According to r²SCAN+rVV10 with HSE06 band edges, Cmcm NbB(010) on R-3m YOF(0001) (remark: this method failed a lab check: a barrier's change between two metals on one substrate) has an electron injection barrier of 1.62 eV and a hole injection barrier of 5.04 eV.
At the r2SCAN meta-GGA level, rhombohedral NaDyS$_{2}$ [#166] shows a sodium electric field gradient (V$_{zz}$) of -0.139 ×10²¹ V/m², an electric field gradient asymmetry η at the sodium nucleus of 0.00, an abs(C$_{Q}$) for Na of 0.351 MHz, a highest Na NQR frequency of 0.175 MHz, a sulfur electric field gradient (V$_{zz}$) of -0.035 ×10²¹ V/m² and an electric field gradient asymmetry η at the sulfur nucleus of 0.00.
Experiment gives Be(NO3)2·4H2O (I-42d) a density of 1.59 g/cm³ (single crystal, measured density). At the r²SCAN+rVV10 level, tetragonal Be(NO$_{3}$)$_{2}$·4H$_{2}$O [#122] shows an E$_{hull}$ of 0.0 meV/atom, a cohesive energy E$_{c}$ of 3.91 eV/atom and a density of 1.70 g/cc.
According to the study of doping limits (r²SCAN, against HSE06's band edges), Tl2TiO3 [Pnma] has an n-type doping limit below the CBM of 0.16 eV.
At the r2SCAN meta-GGA level, tetragonal ZrCuGaGe [#129] shows an elastic constant C$_{11}$ of 210 GPa, an elastic constant C$_{12}$ of 92.3 GPa, an elastic constant C$_{13}$ of 77.6 GPa, an elastic constant C$_{33}$ of 160 GPa, an elastic constant C$_{44}$ of 73.0 GPa and an elastic constant C$_{66}$ of 104 GPa.
At the r²SCAN+rVV10 level, cubic LaAlO$_{3}$ (100) on a cubic ZnS (100) substrate, coincidence cell 2 shows an ideal work of separation (W$_{sep}$) of 1.30 J m-2, a shortest film–substrate distance of 1.90 Å and a dipole-induced potential shift at the interface of -1.36 eV.
At the r²SCAN+U level, orthorhombic CaBiCrO$_{5}$ [#61] shows a 6s orbital population per Bi atom (occupied states) of 1.7, a mean energy of the filled bismuth 6s states measured from the valence band edge of -9.35 eV, a 6p orbital population per Bi atom (occupied states) of 1.4, a mean energy of the filled bismuth 6p states measured from the valence band edge of -4.72 eV, a 3d orbital population per Cr atom (occupied states) of 3.9 and a mean energy of the filled chromium 3d states measured from the valence band edge of -4.89 eV.
At the r²SCAN+U level, ThPaV2O8 [I-4] shows a total magnetic moment per atom of 0.25 μ_B/atom.
At the r2SCAN meta-GGA level, fcc Pr [#225] shows a ⟨q$_{Bader}$⟩(Pr) of 0.03 e.
According to r2SCAN meta-GGA, rhombohedral Sr$_{2}$Pd$_{3}$O$_{8}$ [#166] has an electronic part of the relative permittivity (ε$_{el}$) of 6.13, a vibrational part of the static dielectric constant of 4.62, a refraction index of 2.48, a birefringence δ of 0.680, a below-gap reflectance of 0.180 and an electronic contribution to the polarizability of 27.4 Å³ per formula unit.
According to r2SCAN meta-GGA, hexagonal EuMgZn [#189] has a plasma energy of 3.16 eV, a √⟨v_F²⟩ of 3.32 ×10⁵ m/s, a product of electrical resistivity ρ and carrier mean free path λ of 18.9 ×10⁻¹⁶ Ω m², a minimum unscreened plasma frequency of 2.69 eV, a Drude plasma energy (maximum over directions) of 3.93 eV and an electrical resistivity times electron mean free path (ρ·λ) for transport along the best axis of 12.5 ×10⁻¹⁶ Ω m².
At the r²SCAN shifted to the HSE06 gap level, rhombohedral Ho$_{3}$Tm$_{5}$N$_{8}$ [#166] (remark: 4f levels left out) shows a computed optical absorption onset relative to E$_{g}$ of 0.40 eV, an optical absorption edge at 10 μm⁻¹ (direct transitions only) of 1.52 eV, an α$_{direct}$ at λ = 589 nm of 20 per μm and an ideal solar conversion efficiency of a 0.5 micron thick PV cell without phonon-assisted absorption of 21.1 %.
According to r²SCAN with HSE06 band edges, CoGa3 on ZnO(0001) (remark: this method failed its lab check) has an electron injection barrier of 0.14 eV and a hole injection barrier of 2.36 eV.
At the r²SCAN+rVV10 level, C14H10O4S2 [C2/c] shows a mean atoms-in-molecules (AIM) basin volume for C of 9.8 Å3, a mean atoms-in-molecules (AIM) basin volume for H of 5.3 Å3, a mean atoms-in-molecules (AIM) basin volume for O of 16.1 Å3 and a mean atoms-in-molecules (AIM) basin volume for S of 25.1 Å3.
According to r2SCAN meta-GGA, Hf3TiPt2N [Immm] has a Fermi-level DOS projected onto Hf 5d orbitals (per eV per Hf atom) of 0.37, a Fermi-level DOS projected onto Ti 3d orbitals (per eV per Ti atom) of 0.76, a Fermi-level DOS projected onto Pt 5d orbitals (per eV per Pt atom) of 0.13 and a Fermi-level DOS projected onto N 2p orbitals (per eV per N atom) of 0.034.
At the DFT (PBEsol) level, a (001)-oriented cubic Ca$_{2}$NH surface [#227] (12.5-Å-thick slab) shows a surface formation energy of 0.65 J m-2.
According to r2SCAN meta-GGA, cubic Cu$_{4}$AgSb [#216] has an ε$_{2}$^inter(3 eV) of 15 and an ε$_{2}$^inter(5 eV) of 7.0.
According to HSE06 hybrid DFT, a (11$\bar{2}$0)-oriented trigonal CoNi$_{3}$Cu$_{2}$ surface [#156] (4.9-Å-thick slab) has a total magnetic moment per atom of 0.81 μ_B/atom.
At the r²SCAN+rVV10 level, a (010)-oriented monoclinic BaAl$_{4}$Se$_{7}$ surface [#7] (terminated by Se (out of 3 Se), with Se beneath, from the bulk band edges) shows a surface ionization potential (IP) of 6.38 eV.
According to r2SCAN meta-GGA, orthorhombic ZrFeCo [#74] has a formation enthalpy of -0.21 eV/atom.
According to r2SCAN meta-GGA, tetragonal La$_{2}$Pt$_{4}$Ge$_{3}$P [#115] has a DOS at the Fermi level of 0.57 per eV per atom.
According to r²SCAN+SOC, a free-standing 2D crystal of rhombohedral CoO$_{8}$Cl$_{2}$ [#148] (layer number N = 1) has a largest local magnetic moment (spin contribution) of 2.709 μB and a maximum absolute m$_{orb}$ over all atomic sites of 0.087 μB.
According to r2SCAN meta-GGA, trigonal YAl$_{2}$Ge$_{2}$ [#164] has a mean phonon frequency ⟨ω⟩ for Y atoms of 126 cm^-1, a mean phonon frequency ⟨ω⟩ for Al atoms of 250 cm^-1 and a mean phonon frequency ⟨ω⟩ for Ge atoms of 166 cm^-1.
At the r2SCAN meta-GGA level, monoclinic La$_{8}$IrAg$_{2}$ [#12] shows a reflectivity at 450 nm of 58 %, a reflectivity at 550 nm of 65 %, a reflectivity at 633 nm of 67 % and a reflectivity at 650 nm of 67 %.
At the r2SCAN meta-GGA level, BCo2Zn [No. 12] shows a bulk modulus B of 191 GPa.
According to PET-MAD-S 1.6 (machine-learned potential), hexagonal Mo$_{4}$RuAlN$_{2}$ [#187] has a cell volume per atom of 12.5 Å³ per atom.
At the r²SCAN+rVV10 level, a (100)-oriented tetragonal TlIn$_{3}$F$_{6}$ surface [#123] (remark: perhaps lowered by a distortion) shows a surface formation energy of 0.15 J m-2.
At the r2SCAN meta-GGA level, tetragonal Mg$_{4}$Pd$_{15}$Te [#123] shows a tellurium electric field gradient (V$_{zz}$) of 8.54 ×10²¹ V/m² and an electric field gradient asymmetry η at the tellurium nucleus of 0.00.
At the r²SCAN+rVV10 level, monoclinic AsN$_{4}$S$_{4}$F$_{5}$ [#11] shows a computed energy gap of 1.62 eV.
According to r²SCAN with HSE06 band edges, a Mg vacancy in olivine-type Mg$_{2}$SiS$_{4}$ (4c position, (x, y, z) = (0.23, 0.25, 0.49), growth chemical potentials minimizing the defect's E$_{form}$) (remark: further charges may be stable) has an E$_{form}$ at the VBM (q = +2) of 1.15 eV, an E$_{form}$ at the VBM (q = 0) of 2.39 eV, an E$_{form}$ at the VBM (q = -1) of 3.31 eV and an E$_{form}$ at the VBM (q = -2) of 4.70 eV.
According to HSE06 hybrid DFT, monoclinic RbPaI$_{6}$ [#12] has a computed E$_{g}$^dir of 2.35 eV, a bandgap calculated with spin–orbit coupling (SOC) of 2.15 eV and a computed smallest same-k valence-to-conduction gap with SOC of 2.15 eV.
At the HSE06 hybrid DFT level, CdSnSeO6 [P312] shows a computed energy gap of 2.80 eV.